D03 Fe3Co by r2SCAN meta-GGA → elongation of the Wulff polyhedron 1, Wulff shape flatness 1, mean specific surface energy of the Wulff polyhedron 2.69 J m-2, formation energy E_f of 5 nm NPs 0.122 eV atom⁻¹, sphericity of the Wulff shape 0.98